Computed values

When O4 Sn1 W1 (No. 88) is calculated with r2SCAN meta-GGA, the total spin moment is 0.00 μB per formula unit.
We ran GGA-PBEsol on Co4 Ni1 Pd1 (No. 38) and found that its total spin moment is 7.67 μB per formula unit.
When Ca1 Cr1 O6 Te1 (No. 149) is calculated with r2SCAN+rVV10, the total spin moment is 0.00 μB per formula unit.
When InMnVF6 (P312) is calculated with mBEEF (remark: another spin order may be lower), the total spin moment is 7.00 μB per formula unit.
When Li2MgSbH (R3m) is calculated with r2SCAN meta-GGA, the total spin moment is 0.00 μB per formula unit.
When Tl2C15F2 (P1) is calculated with r2SCAN+rVV10, the total spin moment is 0.00 μB per formula unit.
When Cl4 Co1 Mg1 (No. 10) is calculated with r2SCAN+U, the total spin moment is 0.00 μB per formula unit.
We ran r2SCAN meta-GGA on RhOF (P21/c) and found that its total spin moment is 0.00 μB per formula unit.